Calculated properties

Within r2SCAN+rVV10, SrPd₃In₂(213̄2) [P6/mmm, hexagonal] is found to have a surface energy per unit area of 1.29 J m⁻².

RbAgZrTe₂S [P2₁/m, monoclinic] was studied in r2SCAN+rVV10, where its unsigned quadrupole coupling constant (QCC) of S equals 3.29 MHz and its S NQR frequency ν_NQR (highest line) equals 1.65 MHz.

Hf₂TiN₃(100) [P2₁/m, monoclinic] (5.4 Å thick film) was studied in PBEsol, where its surface energy per unit area equals 2.95 J m⁻².

Ca3Cu7MgZn [R-3m] (R-3m order with 0% unlike pairs) was studied in PBEsol, where its mean atomic volume equals 16.5 Å³ per atom.

Ba₃SnO [Imma, orthorhombic] was studied in MACE-MPA-0+D3(BJ) (machine-learned potential), where its formation energy equals -1.53 eV per atom.

LiNb₃Cl₈ [Cmce, orthorhombic] was studied in r2SCAN shifted to the HSE06 gap, where its calculated absorption threshold measured from the band-gap energy equals 0.01 eV, its direct-transition absorption onset at α = 10 × 10⁴ cm⁻¹ equals 1.47 eV, its α_direct at λ = 589 nm equals 0.00 per μm and its η_max of an ideal 0.5 μm thick solar cell (direct transitions only) equals 21.8 %.

Within r2SCAN, Y₂Ni [C2/m, monoclinic] is found to have a shear modulus μ of 25.5 GPa, an elastic modulus of 65.7 GPa, a ν of 0.29, a ρ_calc of 5.34 g/cm3, an inverse volume compressibility of 50.6 GPa and an A^U of 0.39.

RaCa₂As₂(112̄0) [P3̄m1, trigonal] (12.2 Å thick film) was studied in HSE06, where its surface electron affinity χ equals 2.48 eV.